First-principles data

| Compound | Space group | Functional | Equilibrium volume predicted by a machine-learned interatomic potential [Å³ per atom] | Formation energy ΔEf with structures relaxed and evaluated by a machine-learned interatomic potential [eV atom⁻¹] | ML-potential decomposition energy (negative if stable, all structures relaxed with the same potential) [meV/atom] |
|---|---|---|---|---|---|
| lanthanum titanium oxide (La3TiO6) | No. 14 | the learned potential PET-MAD, at its own relaxed structure and not DFT's | 14.60 | -3.536 | 67 |